First-principles data

Within r2SCAN+rVV10, Pd₇Fe in I4/mmm is found to have a maximum local magnetic moment of 3.58 Bohr magnetons, a saturation magnetic polarisation J_s of 0.58 T, an absolute spin polarisation at the Fermi level of 58 % and a ferromagnetic stabilization energy relative to the lowest competing magnetic order of 46 meV per magnetic atom.